DFT results

Q: What does r²SCAN+rVV10 give for NiAs-type MgS?
A: The largest principal value of the r2SCAN BTE lattice thermal conductivity tensor at room temperature is 11.34 W m⁻¹ K⁻¹.

Q: What does r²SCAN+rVV10 give for LiAlSnSe₄ in I4̄?
A: The largest principal value of the r2SCAN BTE lattice thermal conductivity tensor at room temperature is 6.27 W m⁻¹ K⁻¹.

Task: estimate the r²SCAN+rVV10 result for Mg₄Te₃S in P4̄3m.
Answer: largest principal value of the r2SCAN BTE lattice thermal conductivity tensor at room temperature 9.62 W m⁻¹ K⁻¹

Q: What does r²SCAN+rVV10 give for Sn₄Se₃S in Pm (temperature: 300)?
A: The largest principal value of the r2SCAN BTE lattice thermal conductivity tensor at room temperature is 2.83 W m⁻¹ K⁻¹, the isotope-pure κph at room temperature, averaged over directions (BTE, r2SCAN) is 1.66 W m⁻¹ K⁻¹, the four-phonon contribution to the total scattering rate of heat-carrying phonons at room temperature (BTE, r2SCAN) is 13.0 %, the Λ50 at room temperature (phonon BTE, r2SCAN) is 14.0 nm, the a-axis lattice thermal conductivity at room temperature (r2SCAN, phonon BTE) is 1.24 W m⁻¹ K⁻¹ and the κ_lat,b (300 K, BTE, r2SCAN) is 2.83 W m⁻¹ K⁻¹.

Q: What does r²SCAN+rVV10 give for In₂GaAlSiTe₄ in P1 (temperature: 300)?
A: The largest principal value of the r2SCAN BTE lattice thermal conductivity tensor at room temperature is 4.93 W m⁻¹ K⁻¹, the isotope-pure κph at room temperature, averaged over directions (BTE, r2SCAN) is 4.48 W m⁻¹ K⁻¹, the four-phonon contribution to the total scattering rate of heat-carrying phonons at room temperature (BTE, r2SCAN) is 8.4 %, the Λ50 at room temperature (phonon BTE, r2SCAN) is 111.5 nm, the a-axis lattice thermal conductivity at room temperature (r2SCAN, phonon BTE) is 4.27 W m⁻¹ K⁻¹ and the κ_lat,b (300 K, BTE, r2SCAN) is 4.20 W m⁻¹ K⁻¹.

Q: What does r2SCAN give for SrZn₂N₂ in P3̄m1?
A: The largest principal value of the r2SCAN BTE lattice thermal conductivity tensor at room temperature is 8.94 W m⁻¹ K⁻¹.

Q: What does r²SCAN+rVV10 give for wurtzite InSb (temperature: 300)?
A: The largest principal value of the r2SCAN BTE lattice thermal conductivity tensor at room temperature is 11.72 W m⁻¹ K⁻¹, the isotope-pure κph at room temperature, averaged over directions (BTE, r2SCAN) is 11.60 W m⁻¹ K⁻¹, the Λ50 at room temperature (phonon BTE, r2SCAN) is 174.4 nm, the a-axis lattice thermal conductivity at room temperature (r2SCAN, phonon BTE) is 11.72 W m⁻¹ K⁻¹ and the κ_lat,b (300 K, BTE, r2SCAN) is 11.72 W m⁻¹ K⁻¹.
Experiment gives InSb (F-43m) a thermal conductivity of 0.18 W/(cm K) (300 K).

Q: What does r2SCAN give for AgCuCdSiTe₄ in I4̄?
A: The largest principal value of the r2SCAN BTE lattice thermal conductivity tensor at room temperature is 2.02 W m⁻¹ K⁻¹.

Q: What does r2SCAN give for 24R-SiC in R3m?
A: The largest principal value of the r2SCAN BTE lattice thermal conductivity tensor at room temperature is 412.28 W m⁻¹ K⁻¹.

Q: What does r2SCAN give for Mg₂TeO₅ in Cmcm (temperature: 300)?
A: The largest principal value of the r2SCAN BTE lattice thermal conductivity tensor at room temperature is 7.77 W m⁻¹ K⁻¹, the isotope-pure κph at room temperature, averaged over directions (BTE, r2SCAN) is 7.08 W m⁻¹ K⁻¹, the four-phonon contribution to the total scattering rate of heat-carrying phonons at room temperature (BTE, r2SCAN) is 11.7 %, the Λ50 at room temperature (phonon BTE, r2SCAN) is 55.6 nm, the a-axis lattice thermal conductivity at room temperature (r2SCAN, phonon BTE) is 7.56 W m⁻¹ K⁻¹ and the κ_lat,b (300 K, BTE, r2SCAN) is 5.78 W m⁻¹ K⁻¹.

Q: What does r²SCAN+rVV10 give for SrSe₃ in P4̄2₁m (temperature: 300)?
A: The largest principal value of the r2SCAN BTE lattice thermal conductivity tensor at room temperature is 1.16 W m⁻¹ K⁻¹, the isotope-pure κph at room temperature, averaged over directions (BTE, r2SCAN) is 1.15 W m⁻¹ K⁻¹, the four-phonon contribution to the total scattering rate of heat-carrying phonons at room temperature (BTE, r2SCAN) is 8.7 %, the Λ50 at room temperature (phonon BTE, r2SCAN) is 9.1 nm, the a-axis lattice thermal conductivity at room temperature (r2SCAN, phonon BTE) is 1.13 W m⁻¹ K⁻¹ and the κ_lat,b (300 K, BTE, r2SCAN) is 1.13 W m⁻¹ K⁻¹.

Q: What does r2SCAN give for Ru₂ZrSi in Fm3̄m (temperature: 300)?
A: The largest principal value of the r2SCAN BTE lattice thermal conductivity tensor at room temperature is 16.15 W m⁻¹ K⁻¹, the isotope-pure κph at room temperature, averaged over directions (BTE, r2SCAN) is 18.36 W m⁻¹ K⁻¹, the four-phonon contribution to the total scattering rate of heat-carrying phonons at room temperature (BTE, r2SCAN) is 6.5 %, the Λ50 at room temperature (phonon BTE, r2SCAN) is 21.9 nm, the a-axis lattice thermal conductivity at room temperature (r2SCAN, phonon BTE) is 16.15 W m⁻¹ K⁻¹ and the κ_lat,b (300 K, BTE, r2SCAN) is 16.15 W m⁻¹ K⁻¹.

Q: What does r2SCAN give for Al₂S₃ in I4₁/amd?
A: The largest principal value of the r2SCAN BTE lattice thermal conductivity tensor at room temperature is 6.15 W m⁻¹ K⁻¹.

Q: What does r²SCAN+rVV10 give for BeGeP₂ in I4̄2d?
A: The largest principal value of the r2SCAN BTE lattice thermal conductivity tensor at room temperature is 69.01 W m⁻¹ K⁻¹.

Q: What does r2SCAN give for La₃Sc₅O₁₂ in Ia3̄d?
A: The largest principal value of the r2SCAN BTE lattice thermal conductivity tensor at room temperature is 3.76 W m⁻¹ K⁻¹.

Q: What does r²SCAN+rVV10 give for AgCd₂GaS₄ in Pmn2₁?
A: The largest principal value of the r2SCAN BTE lattice thermal conductivity tensor at room temperature is 1.89 W m⁻¹ K⁻¹.